formula  space group  method  bulk modulus [GPa]
Au4HfMn  P4/mmm  r2SCAN  149
B4CrHo  Pbam  r2SCAN  209
CuGe3Ni3Si  Pm  r2SCAN+rVV10  140
La3Sb2Te  P-3m1  r2SCAN+rVV10  58
C3Mg6Zn  Ia-3  r2SCAN  69
ordered YGa0.5Al0.5  P2_1/m  r2SCAN  68
Al4AsGaSb4  Cm  MACE-MPA-0 (machine-learned potential)  54
Li2Se4SiZn  I-4  r2SCAN+rVV10  42
BeP2  C2/c  r2SCAN+rVV10  97
ordered Zr0.5Ti0.5N  I4_1/amd  r2SCAN  272
Ba3Mo2O9Ti  C2  r2SCAN+U  170
CrTe4V2  Cm  r2SCAN  56